Simulation summary

[r²SCAN] MAX-phase V2GeC: elastic constant (C11) = 301 GPa, elastic constant (C12) = 132 GPa, elastic constant (C13) = 148 GPa, elastic constant (C33) = 303 GPa, elastic constant (C44) = 163 GPa
[r2SCAN+rVV10] F-43m GaN(110) on Pnma SnSe(100): work of separation = 0.89 J/m², shortest distance across = 2.32 Å, interface dipole = 0.50 eV